Calculated properties

r2SCAN with HSE06 band edges gives phosphorus-site germanium (Ge_{P}) in Cu4SiP8 (I4_1/a, #88) (site 16f at 0.15 0.48 0.1) a no. of unpaired electrons for defect charge 0 of 1 and a no. of unpaired electrons for defect charge -1 of 0.00.
r2SCAN+rVV10 with HSE06 band edges predicts that germanium on the silicon site (Ge_{Si}) in Ge2SiS4 (P2_1/c, #14) has a no. of unpaired electrons for defect charge +1 of 1, a no. of unpaired electrons for defect charge 0 of 0.00 and a no. of unpaired electrons for defect charge -2 of 0.00.
r2SCAN+rVV10 with HSE06 band edges gives potassium-site barium (Ba_{K}) in K2Au2SnS4 (P-1, #2) (site 2i at 0.21 0.19 0.58) a no. of unpaired electrons for defect charge +1 of 0.00, a no. of unpaired electrons for defect charge 0 of 1 and a no. of unpaired electrons for defect charge -1 of 0.00.
r2SCAN with HSE06 band edges predicts that nitrogen-site oxygen (O_{N}) in Sr2TaN3 (Cmc2_1, #36) (site 8b at 0.14 0.2 0.53) (remark: further charges may be stable) has a no. of unpaired electrons for defect charge +1 of 0.00 and a no. of unpaired electrons for defect charge 0 of 1.
r2SCAN with HSE06 band edges predicts that Mg on Li's site in CsLiSO4 (Pnma) (remark: The perfect crystal gains by a distortion that a defect or a carrier set off in another calculation, so it is probably unstable at 0 K, and these numbers are for the undistorted form) has a no. of unpaired electrons for defect charge +1 of 0.00, a no. of unpaired electrons for defect charge 0 of 1 and a no. of unpaired electrons for defect charge -1 of 0.00.
r2SCAN with HSE06 band edges gives tin on the copper site (Sn_{Cu}) in wurtzite-stannite copper cadmium tin sulphide (remark: further charges may be stable) a no. of unpaired electrons for defect charge +2 of 1 and a no. of unpaired electrons for defect charge +1 of 0.00.
r2SCAN with HSE06 band edges predicts that germanium on the copper site (Ge_{Cu}) in SrCu2GeS4 (P3_221, #154) has a no. of unpaired electrons for defect charge +1 of 0.00, a no. of unpaired electrons for defect charge -1 of 0.00 and a no. of unpaired electrons for defect charge -2 of 1.
r2SCAN+rVV10 with HSE06 band edges gives a missing iodine atom (v_{I}) in Rb2SeI2Cl4 (I4/m, #87) a no. of unpaired electrons for defect charge +1 of 0.00, a no. of unpaired electrons for defect charge 0 of 1 and a no. of unpaired electrons for defect charge -1 of 0.00.